DFT results

r2SCAN+rVV10 gives CdBiO2I (P21/m) a formation energy per atom of -1.2 eV per atom. DFT-r2SCAN gives Al2SiCN2 (Imm2) a formation energy per atom of -1.1 eV per atom. DFT-r2SCAN predicts that AgNaKPS4 (I-4) has a formation energy per atom of -0.8 eV per atom. DFT-PBE predicts that AlInO3 (R3c) has a formation energy per atom of -2.2 eV per atom. DFT-r2SCAN gives SrIr2GeAs (I4mm) a formation energy per atom of -0.7 eV per atom. DFT-r2SCAN gives LiRbCs2S2 (P21/m) a formation energy per atom of -1.3 eV per atom. r2SCAN+rVV10 gives sodium tetrathiotantalate (Na3TaS4) (P-421c) a formation energy per atom of -1.3 eV per atom. DFT-r2SCAN predicts that BiCaNa (Pnma) has a formation energy per atom of -0.8 eV per atom. DFT-PBE predicts that Al5Ga4Am3 (P4/mmm) has a formation energy per atom of -0.4 eV per atom. DFT (LDA) predicts that In2Sc3YN6 (C2/m) (remark: doubtful: it includes the strain energy of another functional's geometry) has a formation energy per atom of -1.4 eV per atom. DFT-PBEsol gives Zn3MgSe4 (Cm) a formation energy per atom of -0.8 eV per atom. DFT-PBEsol gives GaCuPtNi (P4/nmm) a formation energy per atom of -0.3 eV per atom. DFT-PBEsol gives Rh2TcMo (I-4m2) a formation energy per atom of -0.1 eV per atom. r2SCAN+rVV10 gives InBi2LiTe4 (R-3m) a formation energy per atom of -0.4 eV per atom. r2SCAN+U+rVV10 predicts that CrNaPO4 (P-1) has a formation energy per atom of -2.3 eV per atom. DFT-r2SCAN gives ReW3Si8 (P4/mmm) a formation energy per atom of -0.3 eV per atom. DFT-r2SCAN gives LuYRuPt (F-43m) a formation energy per atom of -0.9 eV per atom. r2SCAN+rVV10 predicts that SnPbSr4 (P21/m) has a formation energy per atom of -0.7 eV per atom. DFT (LDA) predicts that TiZrN2 (P-6m2) has a formation energy per atom of -2.1 eV per atom. DFT-r2SCAN gives AgLi2Cl3 (P-3m1) a formation energy per atom of -1.6 eV per atom. DFT-r2SCAN gives Al2MgP2 (P63/mmc) a formation energy per atom of -0.6 eV per atom. DFT-PBEsol gives Ta5Ge3C (P63/mcm) a formation energy per atom of -0.5 eV per atom. DFT-PBE gives Pd4Ni4Mo (I4/mmm) a formation energy per atom of 0.0 eV per atom. As measured, Fe2TiO4 (Fd-3m) has a formation enthalpy of -1515 kJ/mol (298 K). r2SCAN+U gives ferrous orthotitanate (Fe2TiO4) (Imma) a formation energy per atom of -2.2 eV per atom.